First-principles data

## CsGdSiS4 (P2_12_12_1, orthorhombic)
r2SCAN+rVV10 results
constant-volume heat capacity at 50 K: 52.5 J/(mol K)
constant-volume heat capacity at 100 K: 96.6 J/(mol K)
constant-volume heat capacity at 200 K: 137.9 J/(mol K)
constant-volume heat capacity at 298 K: 154.7 J/(mol K)
constant-volume heat capacity at 600 K: 168.7 J/(mol K)
constant-volume heat capacity at 1000 K: 172.2 J/(mol K)

## uranyl hydroxide (UO2(OH)2) (Cmce, orthorhombic)
r2SCAN+rVV10 results
constant-volume heat capacity at 50 K: 19.6 J/(mol K)
constant-volume heat capacity at 100 K: 47.6 J/(mol K)
constant-volume heat capacity at 200 K: 84.7 J/(mol K)
constant-volume heat capacity at 298 K: 107.1 J/(mol K)
constant-volume heat capacity at 600 K: 139.3 J/(mol K)
constant-volume heat capacity at 1000 K: 153.3 J/(mol K)
observed: heat capacity = 113.96 J/(mol K) (α, orthorhombic, 298.15 K, adiabatic calorimetry)

## Nb3Al5 (Cmmm)
PET-OMAD-S (machine-learned potential) results
minimum optical phonon frequency ω_min at the Γ point (imaginary modes negative): 116.0 cm^-1
directionally averaged linear coefficient of thermal expansion (CTE) at 300 K: 9.469 ×10⁻⁶ K⁻¹
Grüneisen γ(300 K): 1.583
CP(T = 300 K): 181.68 J/(mol K)
S(298.15 K): 203.92 J/(mol K)

## EuPd3S4 (Pm-3n, cubic)
r2SCAN results
energy above the hull (EAH): 0.0 meV atom⁻¹
cohesive energy: 4.29 eV atom⁻¹
density of states at the Fermi level: 0.65 per eV per atom
bare electronic specific heat coefficient γ: 12.16 mJ/(mol K²)
density: 6.59 g/cm^3